formula  symmetry  functional  result
Co4Ti3Al intermetallic  Im-3m  PET-OMat-S (machine-learned potential)  unit cell volume (Z = 2) 206.0 Å³
K2ZnH4 (potassium zinc hydride)  Pnma  r2SCAN  unit cell volume 453.6 Å³; number of atoms in the cell 28
HfTa3C4 (hafnium tantalum carbide)  C2/m  PBE  unit cell volume 184.1 Å³; number of atoms in the cell 16; volume per atom 11.50 Å³
Ag1 F2 Mo1 O4 P1  C2  r2SCAN+U  unit cell volume 1066 Å³; number of formula units Z 8
Hg4 S2 Se1 Te1  P3m1  PBEsol  unit cell volume 456.9 Å³; number of atoms in the cell 16; volume per atom 28.56 Å³
As1 Hf1 Mg1 Pt2 Sb1  Fdd2  PBEsol  unit cell volume 956.0 Å³; number of atoms in the cell 48
Ba1 F6 Te1  P2_1/c  r2SCAN  unit cell volume (32 atoms) 505.6 Å³; volume per atom 15.80 Å³
Ti2S3 (titanium sulfide)  Immm  PBEsol  unit cell volume 166.1 Å³; number of formula units Z 2
Ge1 Mo1 P6 Si1  P1  r2SCAN+rVV10  unit cell volume 153.9 Å³; number of formula units Z 1
LaCu2In intermetallic  Fm-3m  PBE  unit cell volume 329.0 Å³; number of atoms in the cell 16
MgCdS2  P3m1  r2SCAN  unit cell volume 96.01 Å³; number of formula units Z 1
TiAl2  Cmmm  LDA  unit cell volume 181.7 Å³; number of atoms in the cell 12
K3CuSi4 (potassium copper silicide)  Ama2  r2SCAN  unit cell volume (Z = 4) 946.2 Å³
PbSrTi2O6  P4mm  SevenNet-0 (machine-learned potential)  unit cell volume 125.6 Å³; number of atoms in the cell 10; volume per atom 12.56 Å³
Mn3PtRu2Sb3 (manganese platinum ruthenium antimonide)  P3m1  PET-OMat-S (machine-learned potential)  unit cell volume 172.0 Å³; number of atoms in the cell 9
Zn4Sb2IBr  I-4  PET-OMAD-S (machine-learned potential)  unit cell volume 460.4 Å³; number of formula units Z 2
Zr3IrGa5 intermetallic  P-62m  LDA  unit cell volume 149.5 Å³; number of formula units Z 1
Hf3TiC4 (hafnium titanium carbide)  Cmmm  PET-MAD-S 1.6 (machine-learned potential)  unit cell volume (16 atoms) 191.4 Å³
Na5AuAs2 (sodium gold arsenide)  R-3m  r2SCAN+rVV10  unit cell volume (hexagonal axes, Z = 3) 549.6 Å³
WSnS4 (tungsten tin sulfide)  I-4  PBEsol  unit cell volume 326.9 Å³; number of atoms in the cell 12
VCrN2 (vanadium chromium nitride)  Pmm2  PET-OMat-S (machine-learned potential)  unit cell volume 33.14 Å³; number of atoms in the cell 4
LiSc2Rh intermetallic  Fm-3m  r2SCAN  unit cell volume 280.2 Å³; number of atoms in the cell 16
Ti6AlPb  P-3m1  r2SCAN  unit cell volume (Z = 2) 280.3 Å³
Ag1 Al2 Au3 Hg2 Sc8  Cm  PBEsol  unit cell volume 625.8 Å³; number of atoms in the cell 32
Sc3MgAl7Ge (scandium magnesium aluminum germanide)  Pmmm  r2SCAN  unit cell volume 208.7 Å³; number of atoms in the cell 12
Hg3In2Se5I2  P1  r2SCAN+rVV10  unit cell volume 374.2 Å³; number of atoms in the cell 12
Sr2TaO3N  Imm2  r2SCAN  unit cell volume 207.2 Å³; number of atoms in the cell 14
wurtzite AlAs  -  r2SCAN  unit cell volume (Z = 2) 91.46 Å³
K4WO5  I4  PET-OMat-S (machine-learned potential)  unit cell volume (Z = 2) 375.1 Å³
Sc2HfCu2 intermetallic  P-3m1  BLYP  unit cell volume 99.90 Å³; number of formula units Z 1; volume per atom 19.98 Å³
Sn3N4  R-3m  LAK  unit cell volume (hexagonal axes) 283.6 Å³; number of formula units Z 3
Al2 C1 Ge1 Mg1  P3m1  BLYP  unit cell volume (Z = 1) 83.30 Å³; volume per atom 16.66 Å³